DFT results

Crystal, Symmetry, System, Theory, Remark, Result, expt.
ZnBeSe2, P-4m2, holes, HSE06 + SOC, -, maximum power factor divided by relaxation time at 300 K with a Seebeck coefficient magnitude of at least 100 μV/K 6.3 ×10¹⁰ W/(m K² s); maximum power factor divided by relaxation time at 600 K with a Seebeck coefficient magnitude of at least 100 μV/K 23 ×10¹⁰ W/(m K² s), -
CrMn2Fe, P4/mmm, -, DFT (r2SCAN), -, magnetic moment at the Cr site -2.79 μB; magnetic moment at the Mn site 3.20 μB; magnetic moment at the Fe site 0.74 μB, -
melt-quenched amorphous 80.6HfO2·14.7ZrO2·4.7Ta2O5, -, -, r2SCAN with HSE06's shift, a learned potential made the glass, computed optical band gap E_g from the Tauc plot 5.163 eV; n (λ = 633 nm) 2.105, -
CrPd14Sn, P4/mmm, -, DFT (r2SCAN), -, volume scaling exponent of the magnetic moment 1.08; bulk modulus 175 GPa, -
MoP4 (molybdenum tetraphosphide), C2/c, -, DFT (r2SCAN), -, minimum P–P interatomic distance 2.20 Å; Mo–P nearest-neighbor distance 2.39 Å, -
SrPd2As2, P4/mmm, -, hybrid DFT (HSE06), -, computed VBM–CBM gap 0.00 eV, "SrPd2As2 (ThCr2Si2 type, collapsed tetragonal, I4/mmm): band gap = 0 eV (a metal, no gap)"
Bi2O3 (bismuth sesquioxide), P-421c, -, DFT (r2SCAN), -, formation energy relative to the convex hull 8 meV atom⁻¹; cohesive energy per atom 3.89 eV atom⁻¹; ρ 8.91 g/cc; formation energy with SOC -1.104 eV atom⁻¹, "density = 9.14 g/cm³ (β, tetragonal); Bi2O3 (P21/c): cohesive energy = 1735.6 kJ/mol (298.15 K, enthalpy of atomisation at 298 K), formation enthalpy = -573.9 kJ/mol, or -1.19 eV/atom"
ZnMnAl4Se8, P-4, -, r2SCAN+rVV10, -, magnitude of C_Q(Mn) 6.60 MHz; Mn NQR frequency ν_NQR (highest line) 1.98 MHz, -
MnSc3Se6, R3, -, DFT (r2SCAN), -, "resistivity × MFP, worst axis 67.2 ×10⁻¹⁶ Ω m²; transport spin polarization 100 %", -
Y6Cu11O24, P-1, -, Boltzmann equation in r2SCAN+U, -, "coherence fraction κ_C/κ_L at 300 K (r2SCAN+U, BTE) 4.00 %; mean phonon Γ/ω (r2SCAN+U, 300 K) 0.9 %", -
Pb2IrO6, Pnnm, -, DFT (r2SCAN), -, computed VBM–CBM gap 0.00 eV, -
GaAl3P4, Pmm2, (100) plane strained biaxially by -1.5%, DD-RSH-CAM, -, computed minimum direct band gap 2.133 eV, -
K2ZnSnSe4, I-42m, -, DFT (r2SCAN), without LO-TO splitting, highest optical phonon frequency at Γ 252 1/cm, -
MnNi5, Cmmm, -, DFT (PBEsol), -, magnetic moment 0.99 μB/atom, -
Au4Al, P213, -, DFT (r2SCAN), -, λ 0.64; relative contribution of the three lowest phonon branches to λ 14 %; T_c 1.4 K; superconducting Tc from anisotropic theory 1.5 K; McMillan T_c 1.7 K; T_c^AD 1.7 K, superconducting temperature = 0.7 K
Nb2PtAl3, P63/mmc, -, DFT (r2SCAN), "metallic, and in good metals electrons carry most of the heat", electronic thermal conductivity from the Wiedemann–Franz law at 300 K 43 W/mK; K/G 1.58; speed of longitudinal sound waves 6.35 km s⁻¹; transverse sound velocity 3.72 km s⁻¹; average sound speed v_avg 4.12 km s⁻¹; Debye temperature (Θ_D) 491 K; κ_min 1.2 W/mK, -
CaSn5Te6, C2/m, -, r2SCAN+rVV10 shifted to the HSE06 gap, -, refractive index n (λ → ∞) 5.34; high-frequency relative permittivity 28.5; 589 nm refractive index 4.80; long-wavelength birefringence 0.093; Δn(589 nm) 1.383; photon energy hν at the 1 per micron onset of direct absorption 0.88 eV, -
melt-quenched amorphous Si0.57Al0.43O1.027N0.506, -, -, a learned potential, -, mass density 2.767 g/cc; number density 82.544 atoms/nm³; average cation CN 4.122, -
B-ditantalum pentoxide, -, Ir_Ta, hybrid DFT (HSE06), -, "zero-phonon line for electron capture in charge state 0 2.57 eV; reorganization energy for electron capture by the q = 0 defect 0.95 eV; average phonon energy ⟨ħω⟩ for electron trapping at a defect of charge 0 82 meV; lower bound on the electron–phonon coupling strength (Huang–Rhys S) for electron capture at defect charge 0 11.6; classical CC-diagram barrier to nonradiative electron trapping by a defect of charge 0 0.68 eV; E_em (radiative e⁻ capture, initial charge 0) 1.61 eV", -
zincblende gallium(III) antimonide, -, Sb_Ga, r2SCAN+rVV10 with HSE06 band edges, -, "zero-phonon line for electron capture in charge state +2 0.63 eV; reorganization energy for electron capture by the q = +2 defect 0.13 eV; average phonon energy ⟨ħω⟩ for electron trapping at a defect of charge +2 19 meV; lower bound on the electron–phonon coupling strength (Huang–Rhys S) for electron capture at defect charge +2 6.8; classical CC-diagram barrier to nonradiative electron trapping by a defect of charge +2 0.49 eV; E_em (radiative e⁻ capture, initial charge +2) 0.50 eV", -
Cs2MnSnTe4, Fddd, "(010) surface, ending in 2 Te over Cs2MnSn, from the bulk band edges", r2SCAN+rVV10, -, surface IP 5.08 eV, -
AgAu5Cu, Imm2, -, DFT (r2SCAN), -, volume per atom 16.7 Å³ per atom, -
Nb4Te4SeS, Cm, 1 + 1 superlattice, DFT (PBEsol), -, electronic density of states near the Fermi level (within about 0.4 eV) 0.399 states/eV per atom, -
Sr8AgZn2, C2/m, -, DFT (r2SCAN), -, principal EFG component V_zz at the Ag site 4.19 ×10²¹ V/m²; EFG asymmetry parameter η at the Ag site 0.36; principal EFG component V_zz at the Zn site -1.83 ×10²¹ V/m²; EFG asymmetry parameter η at the Zn site 0.59; magnitude of C_Q(Zn) 5.39 MHz; Zn NQR frequency ν_NQR (highest line) 1.53 MHz, -